Simulation summary

r2SCAN run on Li4PCl (space group I41/a) finished: volume of the unit cell = 426.0 Å³, number of formula units Z = 4
SevenNet-0 (machine-learned potential) run on La2ScTiO6 (space group P4/mmm) finished: volume of the unit cell = 128.9 Å³, number of atoms in the cell = 10
rVV10 run on ZrTe2Cl2 (space group C2/m) finished: volume of the unit cell (Z = 4) = 570.9 Å³
LDA run on Pb4S2SeTe (space group Pm, no. 6) finished: volume of the unit cell = 219.4 Å³, number of formula units Z = 1
r2SCAN run on platinum nickel phosphide Pt6Ni5P (space group Immm, no. 71) finished: volume of the unit cell (24 atoms) = 316.7 Å³, volume per atom = 13.20 Å³
r2SCAN run on Rh2GdB2C (space group I4/mmm, no. 139) finished: volume of the unit cell (12 atoms) = 148.3 Å³
r2SCAN+D3(BJ) run on MoS3 (space group P4/ncc) finished: volume of the unit cell = 377.9 Å³, number of atoms in the cell = 16
r2SCAN+rVV10 run on Ga4Sb3As (space group P3m1, no. 156) finished: volume of the unit cell = 216.0 Å³, number of formula units Z = 1, volume per atom = 27.00 Å³
BLYP run on rock-salt HfN (space group Fm-3m) finished: volume of the unit cell (8 atoms) = 97.12 Å³
r2SCAN run on lanthanum nickel copper silicide LaNiCuSi2 (space group P4/nmm, no. 129) finished: volume of the unit cell (10 atoms) = 165.1 Å³, volume per atom = 16.51 Å³
HSEsol run on Sn7Cs24As2Te23 (space group P1, no. 1) finished: volume of the unit cell (Z = 1) = 2544 Å³
PBEsol run on strontium indium rhodium oxide Sr2InRh3O8 (space group R3m, no. 160) finished: volume of the unit cell (hexagonal axes) = 588.4 Å³, number of formula units Z = 3
PBEsol run on intermetallic EuPtGa3 (space group Fmm2, no. 42) finished: volume of the unit cell (20 atoms) = 385.0 Å³
r2SCAN run on Pt10As3Te17 (space group P-1) finished: volume of the unit cell = 1492 Å³, number of atoms in the cell = 60
HSEsol run on lithium silver fluoride LiAg2F6 (space group Pc, no. 7) finished: volume of the unit cell = 228.4 Å³, number of formula units Z = 2, volume per atom = 12.69 Å³
PBEsol run on ordered Mg0.25Zn0.25Cd0.5O (space group Cmc21, no. 36) finished: volume of the unit cell (32 atoms) = 443.7 Å³
r2SCAN run on vanadium beryllium carbide VBe4C3 (space group R-3m, no. 166) finished: volume of the unit cell (hexagonal axes) = 175.4 Å³, number of formula units Z = 3
SevenNet-0+D3(BJ) (machine-learned potential) run on ordered MgS0.5Se0.25Te0.25 (space group P3m1, no. 156) finished: volume of the unit cell (8 atoms) = 204.7 Å³
r2SCAN+rVV10 run on intermetallic ZrAu2 (space group I4/mmm, no. 139) finished: volume of the unit cell (Z = 2) = 111.4 Å³
r2SCAN run on Mg19AgGe20N40 (space group P1, no. 1) finished: volume of the unit cell (Z = 1) = 944.0 Å³
optB88-vdW run on Pd3Nb2S8 (space group Pbam) finished: volume of the unit cell = 530.5 Å³, number of atoms in the cell = 26, volume per atom = 20.40 Å³
r2SCAN+D3(BJ)-ATM+SOC run on PtCu3 (space group Cmmm) finished: volume of the unit cell = 99.89 Å³, number of formula units Z = 2
PET-MAD-S 1.6+D3(BJ) (machine-learned potential) run on hafnium tungsten oxide HfWO4 (space group P21, no. 4) finished: volume of the unit cell = 129.1 Å³, number of formula units Z = 2
PBE run on lithium oxide Li2O (space group Pn-3m, no. 224) finished: volume of the unit cell = 72.66 Å³, number of atoms in the cell = 6